## Ca2Rh3PtAs4 (P-4m2)
DFT-r2SCAN results
total spin magnetization with SOC: 0.38 μB per formula unit

## YBa₂PoO₆ (R3̄, no. 148)
DFT-r2SCAN results
total spin magnetization with SOC: 0.70 μB per formula unit

## SnMn₃Li₂O₈ (Cmc2₁, no. 36)
r²SCAN+U results
total spin magnetization with SOC: 3.00 μB per formula unit

## Sn₄Sc₃Ca₂ (P2₁/c, no. 14)
DFT-r2SCAN results
total spin magnetization with SOC: 0.93 μB per formula unit